MgZn7O8 (P3m1) by r2SCAN => electronic contribution to the dielectric constant from r2SCAN 4.06
HfAsN (P4/nmm) by PET-MAD-S 1.6 (machine-learned potential) => lowest optical phonon frequency at Γ (imaginary shown as negative) -156.8 cm⁻¹
C10H8N14Zn(1-10) surface (P-1), outermost layer N, subsurface half a layer of H, N (out of CN), CH (out of ZnC2H2N3), N, 2 C (out of C2N), N, N (out of C2N), C, H, ZnCHN3 (out of ZnC2H2N3), H, N, C (out of CN), half a layer of H, HN4, C, C and CH by r²SCAN+rVV10 => outward relaxation of surface N atoms relative to the slab center 0.23 angstrom
Tl2GaPuBr6 (P21/c) by r²SCAN+U => absolute difference between majority- and minority-spin VBM energies 0.36 eV, onset of opposite-spin states above the bottom of the conduction band 1.51 eV